Calculated properties

Compound  Space group  Functional  Result
tetragonal Pd6CuGa  No. 123  r2SCAN  energy above the convex hull 49 meV atom⁻¹; energy of cohesion 4.17 eV per atom; electronic density of states at the Fermi level N(E_F) 0.95 per eV per atom; Sommerfeld parameter γ from the bare DOS at E_F 17.92 mJ/(mol K²); ρ_calc 11.13 g/cm^3
ZrPdAuGa  F-43m  r2SCAN  energy above the convex hull 109 meV atom⁻¹; energy of cohesion 4.62 eV per atom; electronic density of states at the Fermi level N(E_F) 0.39 per eV per atom; Sommerfeld parameter γ from the bare DOS at E_F 3.64 mJ/(mol K²); ρ_calc 11.16 g/cm^3; energy of formation including the spin-orbit interaction -0.622 eV per atom
orthorhombic Ti6Fe5Zn  No. 71  r2SCAN  energy above the convex hull 30 meV atom⁻¹; energy of cohesion 4.61 eV per atom; electronic density of states at the Fermi level N(E_F) 0.62 per eV per atom; Sommerfeld parameter γ from the bare DOS at E_F 17.5 mJ/(mol K²); ρ_calc 6.37 g/cm^3
rhombohedral SrCa2Zn2Ga2  No. 166  r2SCAN  energy above the convex hull 20 meV atom⁻¹; energy of cohesion 2.50 eV per atom; electronic density of states at the Fermi level N(E_F) 0.37 per eV per atom; Sommerfeld parameter γ from the bare DOS at E_F 6.09 mJ/(mol K²); ρ_calc 4.06 g/cm^3
orthorhombic Nb6Rh5Ir  No. 71  r2SCAN  energy above the convex hull 29 meV atom⁻¹; energy of cohesion 6.55 eV per atom; electronic density of states at the Fermi level N(E_F) 0.79 per eV per atom; Sommerfeld parameter γ from the bare DOS at E_F 22.3 mJ/(mol K²); ρ_calc 11.17 g/cm^3; energy of formation including the spin-orbit interaction -0.477 eV per atom
rhombohedral Zr2CrCo3  No. 166  r2SCAN  energy above the convex hull 107 meV atom⁻¹; energy of cohesion 4.96 eV per atom; electronic density of states at the Fermi level N(E_F) 0.76 per eV per atom; Sommerfeld parameter γ from the bare DOS at E_F 10.80 mJ/(mol K²); ρ_calc 7.86 g/cm^3
rhombohedral Ba2SrAs  No. 160  r2SCAN+rVV10  energy above the convex hull 82 meV atom⁻¹; energy of cohesion 3.15 eV per atom; electronic density of states at the Fermi level N(E_F) 0.37 per eV per atom; Sommerfeld parameter γ from the bare DOS at E_F 3.44 mJ/(mol K²); ρ_calc 3.41 g/cm^3
monoclinic FeRh3Sb8  No. 10  r2SCAN  energy above the convex hull 79 meV atom⁻¹; energy of cohesion 3.79 eV per atom; electronic density of states at the Fermi level N(E_F) 0.23 per eV per atom; Sommerfeld parameter γ from the bare DOS at E_F 6.6 mJ/(mol K²); ρ_calc 8.35 g/cm^3; energy of formation including the spin-orbit interaction -0.339 eV per atom